{"formula": "SrCaZnBi2", "sg": "Cmc21", "case": "electrons", "xc": "r2SCAN + spin-orbit coupling", "remark": "The undoped crystal's own electrons and holes change the coefficient by 10 μV/K or more up to 10¹⁹ per cm³ at 300 K, up to 10²⁰ at 600 K and up to 10²⁰ at 900 K, and the second set's often at heavier doping and lower temperature too. Those values hang on the overlap, and on giving electrons and holes the same relaxation time. r2SCAN can close a real gap. HSE06 gives these bands no gap", "absolute Seebeck coefficient S(T = 300 K) at doping level N = 1e+18 cm⁻³ [uV/K]": -10, "absolute Seebeck coefficient S(T = 300 K) at doping level N = 1e+19 cm⁻³ [uV/K]": -17, "absolute Seebeck coefficient S(T = 300 K) at doping level N = 1e+20 cm⁻³ [uV/K]": -53, "absolute Seebeck coefficient S(T = 300 K) at doping level N = 1e+21 cm⁻³ [uV/K]": -16}